Simulation summary

r²SCAN run on CaCuMgVSe₄ (P1) (remark: the magnetic order is undecided) finished: total magnetic moment = 2.0 μB/formula unit
PBE run on K₂CrTiN₄ (I4̄) finished: total spin moment per formula unit = 0.00 μB
r²SCAN run on LiIr(SO₄)₂ (C2/m) finished: total spin moment = 0.00 μB/formula unit
r²SCAN run on kagome FeSn (P6/mmm) (remark: not the ground state) finished: total magnetic moment per formula unit = 2.40 μB
HSE06 run on Cu₂CdSnTe₃Se (Cm) finished: net magnetic moment = 0.00 μB per formula unit
r²SCAN run on Mn₂RuAg (I4/mmm) finished: magnetic moment = 0.00 μB/formula unit
r²SCAN run on Pr2Ti2O5S2 (I4/mmm) (remark: other calculations of this phase find no net moment) finished: net magnetic moment = 4.00 μB/formula unit
BEEF-vdW run on Sn3VSe3Te5 (P3m1) (remark: another spin order may be lower) finished: total magnetic moment = 1.77 μB per formula unit
r²SCAN run on tetragonal europium(II) titanate finished: magnetic moment = 0.00 μB per formula unit
r²SCAN+rVV10 run on Cs₂AgPtCl₆ (P4/mmm) finished: magnetic moment per formula unit = 0.00 μB
r²SCAN run on AuRhS2 (Pmmm) (remark: the magnetic order is undecided) finished: magnetic moment per formula unit = 0.00 μB
HSE06 run on Ga11O15N (P1) finished: magnetic moment per formula unit = 0.00 μB
r²SCAN run on LaGd₃O₄Cl₄ (Amm2) (remark: the magnetic order is undecided) finished: net magnetic moment = 0.00 μB per formula unit
r²SCAN run on Sr₂MgN₂ (I4/mmm) finished: total spin moment = 0.00 μB per formula unit
r²SCAN run on ScV₂Fe₉ (R3̄m) finished: total magnetic moment = 15.8 μB per formula unit
r²SCAN run on Hf₅RhSb₂ (I4/mcm) finished: magnetic moment = 0.6 μB/formula unit
r²SCAN run on HfZr26P27 (Fm-3m) finished: total magnetic moment = 0.00 μB/formula unit
r²SCAN run on BaSrCa₄Ru₈Si₈ (P4/mmm) finished: total spin moment = 0.00 μB per formula unit
r²SCAN run on CaHg₃Ti₄O₁₂ (Im3̄) finished: magnetic moment = 0.00 μB per formula unit
r²SCAN run on BaCdTl (Pnma) finished: net moment = 0.00 μB/formula unit
r²SCAN+rVV10 run on Sr5Ti2N6 (C2/c) finished: magnetic moment per formula unit = 0.00 μB
r²SCAN run on Co₄Ir₅ (Immm) finished: magnetic moment = 0.00 μB/formula unit
r²SCAN run on Li₂ZnPb (F4̄3m) finished: total magnetic moment per formula unit = 0.00 μB
PBE run on lithium orthomolybdate (Li₂MoO₄) (R3) finished: total spin moment = 0.00 μB per formula unit